Co₂Mn₃O₈ (Pmn2₁, #31) (evaluated at temperature T = 300 K) was studied in r2SCAN+U, where its median group velocity of heat-carrying phonons along the direction of highest thermal conductivity equals 3.4 km s⁻¹ and its median phonon scattering time for heat-carrying modes in the direction of best heat conduction equals 17 ps. rhodium monotelluride (P6₃/mmc, #194) was studied in PBEsol + SOC, where its plasma frequency ωp equals 5.5 eV, its ⟨v_F²⟩^(1/2) equals 0.62 ×10⁶ m/s, its spin-summed Fermi-level DOS equals 0.60 per eV per atom, its electron-phonon interaction constant λel-ph equals 0.65, its electron–phonon transport coupling constant λtr equals 0.66 and its phonon energy at which the cumulative transport electron-phonon coupling reaches half its total equals 11 meV. Within r2SCAN+U, Y₈Ti₅Tc₃O₂₈ (R3̄m, #166) is found to have an enthalpy of formation of -3.4 eV atom⁻¹. Within r2SCAN+U, Ag₃MnF₆ (P2₁/c, #14) is found to have a site-resolved magnetic moment (Mn) of 3.33 Bohr magnetons. ScGeSbTe₄ (Cm, #8) was studied in M05-2X, where its calculated maximum bandgap in the neighbourhood of the Fermi energy equals 2.794 eV and its calculated E_LUMO − E_HOMO equals 2.794 eV. Al3S4 (Cmmm) was studied in PET-MAD-S 1.6 (machine-learned potential) (remark: without LO-TO splitting), where its highest-frequency Γ mode without LO–TO splitting equals 458 1/cm. Within r2SCAN, the gallium–germanium anti-site defect pair in SrGaGe (P6₃/mmc, #194) (charge: 0) is found to have an antisite pair formation energy (nearby sites) of 0.22 eV. LuMg₂Cr₃S₈ (R3̄m, #166) was studied in r2SCAN, where its E(VB) − E(VB−1) in the spin channel of the valence-band maximum equals 0.04 eV. LaRuSi (0 0 1) (P4/nmm, #129) (top layer La, then Si) was studied in r2SCAN, where its surface relaxation Δz of the outer La atoms (relative to the slab center, outward positive) equals -0.09 angstrom. RaSr₂O₃ (P3̄m1, #164) was studied in r2SCAN, where its Vzz(Ra) equals -34.0 ×10²¹ V/m², its ηQ(Ra) equals 0.00, its Vzz(Sr) equals 2.62 ×10²¹ V/m², its ηQ(Sr) equals 0.00, its modulus of the strontium nuclear quadrupole coupling e²Qq/h equals 19.3 MHz and its frequency of the uppermost Sr NQR line equals 3.22 MHz. Cu3Au-type Ni₃Sn (under uniaxial strain of +2.4% in the [001] direction) was studied in MS-B86bl (remark: doubtful: the average over energy may be far from the value at the Fermi level itself, and can even change the other way), where its electronic DOS in a window of about ±0.2 eV centered on the Fermi energy equals 0.663 states/eV per atom. yttrium tritelluride (P1̄, #2) was studied in a learned potential, on a structure that the potential relaxed and DFT didn't, where its volume of the MLFF-optimized structure without DFT optimization equals 33.38 Å^3/atom, its MLFF formation energy E_form of the MLFF-optimised structure without DFT re-optimisation equals -0.936 eV atom⁻¹ and its ML-potential decomposition energy (negative if stable, structure relaxed by the potential and not by DFT) equals 156 meV/atom.